| Crystal | Symmetry | Method | Result |
|---|---|---|---|
| PuK₂RbF₆ | P2₁/c | DFT (r2SCAN) | electron density-of-states effective mass 23 m_e; electron effective density of states (Nc) at 300 K 2.8e+21 cm^-3; CB1–CB2 separation within the CBM spin channel 0.00 eV; absolute energy difference between the majority- and minority-spin conduction band edges 0.42 eV; valence band DOS mass 24 m_e; effective density of states for holes at T = 300 K 2.9e+21 cm^-3 |
| Ba2InGaSe5 | Cmc21 | r²SCAN+rVV10 | electron density-of-states effective mass 0.77 m_e; electron effective density of states (Nc) at 300 K 1.7e+19 cm^-3; energy separation to the next conduction band 0.15 eV; hole eff. mass 1.2 m_e; valence band DOS mass 1.4 m_e; effective density of states for holes at T = 300 K 4e+19 cm^-3 |
| ThAuRbTe₃ | Cmcm | r²SCAN+rVV10 | electron density-of-states effective mass 1.5 m_e; electron effective density of states (Nc) at 300 K 4.5e+19 cm^-3; energy separation to the next conduction band 0.00 eV; hole eff. mass 0.55 m_e; valence band DOS mass 0.96 m_e; effective density of states for holes at T = 300 K 2.3e+19 cm^-3 |